DFT results

Formula  Symmetry  Method  Result
tetragonal Ag-Ni-Al compound Ag₂NiAl₃  P4/mmm, no. 123  optB88-vdW  unit cell volume (Z = 1) 90.24 Å³
rhombohedral GeAsTe₃  R3m, no. 160  r²SCAN+rVV10  unit cell volume (hexagonal axes, 15 atoms) 416.1 Å³
orthorhombic yttrium palladium telluride (Y₅Pd₂Te₂)  Cmce, no. 64  r²SCAN+rVV10  conventional cell volume (Z = 4) 940.7 Å³
tetragonal CaLaBiO₂F₄  I4mm, no. 107  PBE0  unit cell volume 272.2 Å³; number of atoms in the cell 18; volume per atom 15.12 Å³
chalcopyrite AgAlS₂  I4̄2d, no. 122  SevenNet-0 (machine-learned potential)  unit cell volume (Z = 4) 348.5 Å³
Ba2CuSe3  P4/nmm  DFT-HSE06  unit-cell volume (12 atoms) 353.4 Å³
Cu3Ti4Te8  P-3m1  DFT-r2SCAN  cell volume 349.1 Å³; number of atoms in the cell 15
hexagonal scandium bismuth aluminum oxide (Sc₂BiAlO₆)  P6̄m2, no. 187  SCAN  unit cell volume 129.2 Å³; number of formula units Z 1